DFT results

We ran HSE06 on InCaSiH (space group P3m1) and found that its enthalpy of formation is -0.25 eV per atom.
We ran r²SCAN+rVV10 on Mg2CdTe3 (space group Cc) and found that its enthalpy of formation is -0.86 eV per atom.
When BaEr2Se4 (space group Pnma) is calculated with r²SCAN+rVV10, the enthalpy of formation is -2.32 eV per atom.
We ran r²SCAN+SOC on In3GaP4 (space group P-4m2) and found that its enthalpy of formation is -0.39 eV per atom.
When Rh3Mg2CaO8 (space group R3m) is calculated with r2SCAN, the enthalpy of formation is -1.83 eV per atom.
When Pd4FeV (space group Cmmm) is calculated with r2SCAN (remark: doubtful: it includes the strain energy of another functional's geometry), the enthalpy of formation is -0.25 eV per atom.
We ran r2SCAN on AlCuAg2Se4 (space group I-4) and found that its enthalpy of formation is -0.38 eV per atom.
When Y3Pd3CdIn2 (space group Amm2) is calculated with PET-OMat-S (machine-learned potential), the enthalpy of formation is -0.80 eV per atom.
We ran r²SCAN+rVV10 on EuFr2Br4 (space group I4/mmm) and found that its enthalpy of formation is -2.12 eV per atom.
We ran r²SCAN+rVV10 on Al2SeS2 (space group P3m1) and found that its enthalpy of formation is -1.15 eV per atom.
We ran r2SCAN on Al4CuPt (space group P4/mmm) and found that its enthalpy of formation is -0.59 eV per atom.
We ran r2SCAN on GaCo2LaC (space group Cmcm) and found that its enthalpy of formation is -0.23 eV per atom.
When hcp Tc (space group P63/mmc) is calculated with r2SCAN, the enthalpy of formation is 0.00 eV per atom.
When Al2Au2Sn (space group P3m1) is calculated with MACE-MPA-0 (machine-learned potential), the enthalpy of formation is -0.07 eV per atom.
When Na12Cs2Te7 (space group P-6) is calculated with r²SCAN+rVV10, the enthalpy of formation is -1.14 eV per atom.
We ran PET-OMAD-S (machine-learned potential) on Pb4ZnSe4Te (space group P3m1) and found that its enthalpy of formation is -0.48 eV per atom.